DFT results

According to DFT-PBEsol, C40 chromium disilicide has a unit cell volume of 104.3 Å³, a number of formula units Z of 3 and a volume per atom of 11.59 Å³.
At the DFT-r2SCAN level, AlCrHf in Amm2, orthorhombic shows a cell volume (24 atoms) of 406.6 Å³ and a volume per atom of 16.94 Å³.
At the DFT-r2SCAN level, Pt3Th2Si5 in Ibam, orthorhombic shows a cell volume V (40 atoms) of 714.0 Å³.
According to SevenNet-l3i5 (machine-learned potential), PbZrSn2O6 in P4/mmm, tetragonal has a unit-cell volume (10 atoms) of 152.1 Å³.
At the DFT-HSE06 level, SnInAuCu3 in P3m1, trigonal shows a cell volume V of 98.35 Å³ and a number of formula units Z of 1.
According to DFT-PBE, double perovskite BiNaRb2F6 has a conventional cell volume of 774.4 Å³ and a number of formula units Z of 4.
According to DFT-r2SCAN, GaAlHg4Cu10 in Cmmm, orthorhombic has a cell volume V of 453.2 Å³, a number of formula units Z of 2 and a volume per atom of 14.16 Å³.
According to PET-MAD-S 1.6 (machine-learned potential), Pb3RuY3Ge2 in P-62m, hexagonal has a volume of the conventional unit cell of 212.8 Å³, a number of atoms in the cell of 9 and a volume per atom of 23.64 Å³.
According to MACE-MPA-0 (machine-learned potential), Al3Ga2InN6 in P3m1, trigonal has a unit cell volume of 141.9 Å³ and a number of atoms in the cell of 12.
According to DFT (LDA), NbTaNa2O6 in R3, rhombohedral has a volume of the conventional unit cell (hexagonal axes) of 345.8 Å³ and a number of formula units Z of 3.
At the DFT-r2SCAN level, CuRh5W4 in Pmmm, orthorhombic shows a cell volume V (Z = 1) of 142.9 Å³.
At the revPBE level, Au3PdSn4 in P-3m1 shows a conventional cell volume of 190.0 Å³, a number of formula units Z of 1 and a volume per atom of 23.76 Å³.
According to vdW-DF3-opt2, Pt3V2 in I4/mmm, tetragonal has a unit cell volume of 142.5 Å³ and a number of formula units Z of 2.
According to DFT-r2SCAN, CrTaGe in Pnma, orthorhombic has a volume of the conventional unit cell (Z = 4) of 182.6 Å³ and a volume per atom of 15.22 Å³.
According to DFT-PBE, NbInC2 in P6_3mc, hexagonal has a volume of the unit cell of 125.1 Å³ and a number of formula units Z of 2.
At the rVV10 level, C7H6N4O in P-1, triclinic (remark: doubtful: the cell isn't fully relaxed) shows a volume of the unit cell of 365.7 Å³ and a number of atoms in the cell of 36.